{"formula": "VCa5N5", "sg": "#57", "xc": "DFT-r2SCAN", "ΔE(VB1–VB2) [eV]": 0.00}
{"formula": "LiNb0.375Ta0.625O3", "sg": "#161", "case": "randomly mixed alloy", "xc": "DFT-r2SCAN", "cell volume per atom [A^3/atom]": 10.5}